DFT results

Within DFT-r2SCAN, the (0001) rhombohedral Ru-Pd-Pt compound Ru₈PdPt surface (R3m) (remark: on the Pd side of (0001), next to Pd) is found to have a barrier to splitting gaseous H2 in r2SCAN of 0.02 eV, a barrier to splitting adsorbed H2 in r2SCAN of 0.13 eV, a transition-state energy for splitting H2 in r2SCAN of 0.02 eV and an energy of H2's fragments side by side in r2SCAN of -0.67 eV.
Within r²SCAN+rVV10, the (310) orthorhombic Mg₄HgCd₂ZnSb₁₆ surface (I222) is found to have a surface energy of 0.64 J/m2.
Within r²SCAN+rVV10, monoclinic CsMnTe₂ (cesium manganese telluride) (C2/m) is found to have a mean electron effective mass of 1.20 m_e.
A sulfur vacancy (V_{S}) in monoclinic IrSiS (P2₁/c) (at the chemical potential limit most favorable to the defect) was studied in r²SCAN with HSE06 band edges, where its formation energy with Fermi level in mid gap equals 2.93 eV.
Within PET-OMat-S (machine-learned potential), monoclinic Ir-Ni-Au compound Ir₃NiAu (P2/m) (m/n superlattice, m = 1, n = 1) is found to have a bulk modulus of 245 GPa.
Within r²SCAN+rVV10, rhombohedral BaCaS₂ (barium calcium sulfide) (R3̄m) (absolute temperature 600 K) is found to have a lattice thermal conductivity of 2.4 W/(m K), an isotopically pure lattice thermal conductivity of 2.4 W/(m K), a lattice thermal conductivity in 100 nm grains of 1.9 W/(m K), a lattice thermal diffusivity of 1.6 mm²/s, an isochoric heat capacity of 1.49 MJ/(m³ K) and a heat capacity weighted anharmonic linewidth percent of frequency of 3.9.
rhombohedral Ti₂GaN (titanium gallium nitride) (R3̄m) was studied in DFT-PBEsol, where its bulk modulus equals 168 GPa. Measurements on Ti2GaN (hexagonal) find a bulk modulus of 189 GPa (from compression to about 50 GPa).
A neutral Ca vacancy in breyite (CaSiO3) (P-1) (site 2i at 0.41 0.77 0.35, Ca-rich) was studied in DFT-r2SCAN, where its change of net moment equals 0.0 μB.
Within DFT-r2SCAN, orthorhombic Sc₂ZrRu₃Si₃ (scandium zirconium ruthenium silicide) (Amm2) is found to have a log moment slope with log volume of 4.99 and a hydrostatic bulk modulus of 176 GPa.
Within DFT (LDA), C18H12Br4 (P-1) is found to have a volume of 11.6 Å³/atom.
Within r²SCAN with HSE06 band edges, Si on Sb's site in Ca2Sb2O7 (Imma) (site 4d at 0.25 0.25 0.75, in the growth that favours it most) (remark: further charges may be stable) is found to have a formation energy with Fermi level at valence band top (charge 0) of 2.29 eV and a formation energy with Fermi level at valence band top (charge -1) of 3.70 eV.
Within DFT-r2SCAN, a neutral S vacancy in Ag2AlBS4 (I-4) (S-rich) is found to have a unrelaxed formation energy of 4.40 eV and a change of net moment of 0.0 μB.